When PbCl2 (P42/mnm) is calculated with r2SCAN meta-GGA, the unit-cell volume is 201.6 Å³ and the number of atoms in the cell is 6.
We ran EAM (force field) on orthorhombic Co₄NiPt (Pmm2, orthorhombic) and found that its conventional cell volume (6 atoms) is 69.51 Å³.
We ran r2SCAN+rVV10 on Sc2O2S (P63/mmc) and found that its unit cell volume (10 atoms) is 134.2 Å³ and its volume per atom is 13.42 Å³.
We ran HSE06 hybrid DFT on InGa3N4 (P-43m) and found that its cell volume V is 98.56 Å³ and its number of formula units Z is 1.
We ran r2SCAN meta-GGA on orthorhombic NbSi (P2₁2₁2₁, orthorhombic) and found that its cell volume V is 251.7 Å³, its number of atoms in the cell is 16 and its volume per atom is 15.73 Å³.
We ran r2SCAN meta-GGA on rhombohedral Co₂FeY (R-3m, rhombohedral) and found that its volume of the conventional unit cell (hexagonal axes, Z = 9) is 537.1 Å³.
When orthorhombic AuPtRhY (Pmmm, orthorhombic) is calculated with PET-OMAD-S (machine-learned potential), the volume of the unit cell (Z = 1) is 67.66 Å³.
We ran DFT (PBEsol) on IrCoNi6Si8 (Pm) and found that its volume of the conventional unit cell (16 atoms) is 193.7 Å³.
When monoclinic BaMg₂ (C2/c, monoclinic) is calculated with PET-MAD-S 1.6 (machine-learned potential), the conventional cell volume is 437.2 Å³, the number of formula units Z is 4 and the volume per atom is 36.43 Å³.
When beta-BeO is calculated with SevenNet-0 (machine-learned potential), the cell volume V (Z = 4) is 58.10 Å³.
We ran SOGGA on hexagonal Ru₃Ta (P6₃/mmc, hexagonal) and found that its unit-cell volume (8 atoms) is 113.8 Å³ and its volume per atom is 14.22 Å³.
When InGa4As4Sb (Imm2) is calculated with DFT (PBEsol), the unit-cell volume (20 atoms) is 497.5 Å³.
When orthorhombic Be₂O₄Zr (Pba2, orthorhombic) is calculated with r2SCAN meta-GGA, the volume of the unit cell (28 atoms) is 243.3 Å³.
When LaYTiO5 (P4/mmm) is calculated with r2SCAN meta-GGA, the volume of the unit cell is 261.3 Å³ and the number of formula units Z is 2.
We ran DFT-LDA on CsCl-type RuZr and found that its unit cell volume is 32.84 Å³ and its number of formula units Z is 1.
When tetragonal BaO (P4₂/mnm, tetragonal) is calculated with r2SCAN meta-GGA, the unit-cell volume is 216.4 Å³ and the number of formula units Z is 4.